{"formula": "CdTe", "sg": "P42/mnm", "xc": "HSE06", "unit cell volume [Å³]": 298.1, "number of formula units Z": 4}
{"formula": "IrInS", "sg": "No. 31", "xc": "r²SCAN", "unit cell volume [Å³]": 111.2, "number of atoms in the cell": 6}
{"formula": "LaAuSi", "sg": "No. 187", "xc": "PET-OMat-S (machine-learned potential)", "conventional cell volume [Å³]": 70.47, "number of formula units Z": 1}
{"formula": "Mg7In", "sg": "P-6m2", "xc": "LDA", "conventional cell volume (8 atoms) [Å³]": 172.8}